Simulation summary

Compound, Space group, Theory, Result
CrGeSe4, "C2/m, no. 12", r2SCAN+rVV10, mean Bader basin volume V_Bader of Cr 10.2 Å^3; mean Bader basin volume V_Bader of Ge 13.0 Å^3; mean Bader basin volume V_Bader of Se 26.8 Å^3
HfTaC, P3m1, r2SCAN, mean Bader basin volume V_Bader of Hf 14.2 Å^3; mean Bader basin volume V_Bader of Ta 18.2 Å^3; mean Bader basin volume V_Bader of C 12.3 Å^3
NbCs5S4Br2, "Amm2, no. 38", r2SCAN+rVV10, mean Bader basin volume V_Bader of Cs 39.5 Å^3; mean Bader basin volume V_Bader of Nb 14.7 Å^3; mean Bader basin volume V_Bader of S 39.7 Å^3; mean Bader basin volume V_Bader of Br 44.6 Å^3
Fe4NbSi2, "P42/mnm, no. 136", r2SCAN, mean Bader basin volume V_Bader of Nb 14.6 Å^3; mean Bader basin volume V_Bader of Fe 11.4 Å^3; mean Bader basin volume V_Bader of Si 14.5 Å^3
GaCa2Ge3, "Fmmm, no. 69", r2SCAN, mean Bader basin volume V_Bader of Ca 14.9 Å^3; mean Bader basin volume V_Bader of Ga 23.6 Å^3; mean Bader basin volume V_Bader of Ge 28.0 Å^3
Sn2CaO4, "Imma, no. 74", r2SCAN, mean Bader basin volume V_Bader of Ca 12.2 Å^3; mean Bader basin volume V_Bader of Sn 17.0 Å^3; mean Bader basin volume V_Bader of O 15.3 Å^3
SnRhTcHf, "F-43m, no. 216", r2SCAN, mean Bader basin volume V_Bader of Hf 12.7 Å^3; mean Bader basin volume V_Bader of Tc 18.6 Å^3; mean Bader basin volume V_Bader of Rh 18.8 Å^3; mean Bader basin volume V_Bader of Sn 16.7 Å^3
NiMgY, "P-62m, no. 189", r2SCAN, mean Bader basin volume V_Bader of Y 17.6 Å^3; mean Bader basin volume V_Bader of Mg 8.2 Å^3; mean Bader basin volume V_Bader of Ni 34.3 Å^3
Au3Ag4Pt2, "C2/m, no. 12", r2SCAN, mean Bader basin volume V_Bader of Pt 17.8 Å^3; mean Bader basin volume V_Bader of Ag 15.3 Å^3; mean Bader basin volume V_Bader of Au 18.0 Å^3
Ir2TaTiY, "I-4m2, no. 119", r2SCAN, mean Bader basin volume V_Bader of Y 16.1 Å^3; mean Bader basin volume V_Bader of Ti 10.4 Å^3; mean Bader basin volume V_Bader of Ta 15.9 Å^3; mean Bader basin volume V_Bader of Ir 28.3 Å^3
EuHP4O12, "P-1, no. 2", r2SCAN, mean Bader basin volume V_Bader of Eu 15.2 Å^3; mean Bader basin volume V_Bader of H 1.4 Å^3; mean Bader basin volume V_Bader of P 2.8 Å^3; mean Bader basin volume V_Bader of O 16.5 Å^3
Fe3Cr2SbP6O24, "P1, no. 1", r2SCAN+U, mean Bader basin volume V_Bader of Fe 7.5 Å^3; mean Bader basin volume V_Bader of Cr 11.9 Å^3; mean Bader basin volume V_Bader of Sb 8.7 Å^3; mean Bader basin volume V_Bader of P 2.8 Å^3; mean Bader basin volume V_Bader of O 15.3 Å^3
UZnNaN3, "P21/m, no. 11", r2SCAN, mean Bader basin volume V_Bader of Na 8.7 Å^3; mean Bader basin volume V_Bader of Zn 12.4 Å^3; mean Bader basin volume V_Bader of U 15.7 Å^3; mean Bader basin volume V_Bader of N 15.9 Å^3
FeNi5Al4, P4/mmm, r2SCAN, mean Bader basin volume V_Bader of Fe 10.8 Å^3; mean Bader basin volume V_Bader of Ni 16.6 Å^3; mean Bader basin volume V_Bader of Al 5.8 Å^3
CaMn6GaGe5, P-6m2, r2SCAN, mean Bader basin volume V_Bader of Ca 12.5 Å^3; mean Bader basin volume V_Bader of Mn 12.7 Å^3; mean Bader basin volume V_Bader of Ga 16.2 Å^3; mean Bader basin volume V_Bader of Ge 19.9 Å^3
InBi2Rb3S6, "C2/m, no. 12", r2SCAN+rVV10, mean Bader basin volume V_Bader of Rb 27.3 Å^3; mean Bader basin volume V_Bader of Bi 22.3 Å^3; mean Bader basin volume V_Bader of In 15.8 Å^3; mean Bader basin volume V_Bader of S 30.9 Å^3
Cu2Ir3Mg3B, "P-62m, no. 189", r2SCAN, mean Bader basin volume V_Bader of Mg 5.0 Å^3; mean Bader basin volume V_Bader of Ir 21.7 Å^3; mean Bader basin volume V_Bader of Cu 16.2 Å^3; mean Bader basin volume V_Bader of B 6.7 Å^3
Ag5Mg12Ba2, "R-3m, no. 166", r2SCAN, mean Bader basin volume V_Bader of Ba 31.7 Å^3; mean Bader basin volume V_Bader of Mg 14.0 Å^3; mean Bader basin volume V_Bader of Ag 44.1 Å^3
Bi2HfCa, "R3m, no. 160", r2SCAN+rVV10, mean Bader basin volume V_Bader of Ca 15.8 Å^3; mean Bader basin volume V_Bader of Hf 17.3 Å^3; mean Bader basin volume V_Bader of Bi 43.0 Å^3
Cu2Pd5Cr, "Pbam, no. 55", r2SCAN, mean Bader basin volume V_Bader of Cr 10.3 Å^3; mean Bader basin volume V_Bader of Pd 15.8 Å^3; mean Bader basin volume V_Bader of Cu 11.4 Å^3
C11H11NO3S2, "P-1, no. 2", r2SCAN+rVV10, mean Bader basin volume V_Bader of C 10.2 Å^3; mean Bader basin volume V_Bader of H 5.9 Å^3; mean Bader basin volume V_Bader of O 16.5 Å^3; mean Bader basin volume V_Bader of N 7.3 Å^3; mean Bader basin volume V_Bader of S 23.6 Å^3
MnScB4, "P6/mmm, no. 191", r2SCAN, mean Bader basin volume V_Bader of Sc 9.2 Å^3; mean Bader basin volume V_Bader of Mn 8.7 Å^3; mean Bader basin volume V_Bader of B 8.8 Å^3
TaSc2C3, "C2/m, no. 12", r2SCAN, mean Bader basin volume V_Bader of Sc 9.0 Å^3; mean Bader basin volume V_Bader of Ta 11.1 Å^3; mean Bader basin volume V_Bader of C 14.3 Å^3
RhNb6Ta, "Amm2, no. 38", r2SCAN, mean Bader basin volume V_Bader of Ta 17.6 Å^3; mean Bader basin volume V_Bader of Nb 16.9 Å^3; mean Bader basin volume V_Bader of Rh 20.3 Å^3